r2SCAN+rVV10 run on K2Cu2ThS4 [C2/m] finished: unit cell volume (Z = 2) = 408.2 Å³
GGA-PBE run on hcp Cd finished: unit cell volume (2 atoms) = 43.09 Å³
HSE run on Cu₂CdSiTe₄ [Fmm2] finished: unit cell volume = 903.6 Å³, number of atoms in the cell = 32
r²SCAN run on TlSe-type KInS₂ finished: unit cell volume = 411.0 Å³, number of atoms in the cell = 16
HSE run on GeSi3 [P-6m2] finished: unit cell volume = 165.8 Å³, number of formula units Z = 2
MACE-MPA-0+D3(BJ) (machine-learned potential) run on PbMnBr2I2 [C2/m] finished: unit cell volume (Z = 2) = 413.2 Å³, volume per atom = 34.43 Å³
r2SCAN+rVV10 run on Tl₂Zn₃SeS₄ [R3m] finished: unit cell volume (hexagonal axes, 30 atoms) = 663.3 Å³, volume per atom = 22.11 Å³
r²SCAN run on V₄MnFe₃ [P4/mmm] finished: unit cell volume = 104.2 Å³, number of atoms in the cell = 8